According to LDA, fcc calcium metal (Ca) has a mean linear thermal expansion coefficient at 300 K of 19.16 10⁻⁶/K, a mean Grüneisen parameter at 300 K of 0.997, a heat capacity at constant pressure at 300 K of 25.50 J/(mol K) and an entropy at 298.15 K of 41.45 J/(mol K). As measured, it has a linear thermal expansion coefficient of 22.3 10⁻⁶/K (α, 293 to 573 K), a Grüneisen parameter of 1.1, a heat capacity of 25.2 J/(mol K) (fcc) and a standard entropy of 41.63 J/(mol K) (α, 298 K).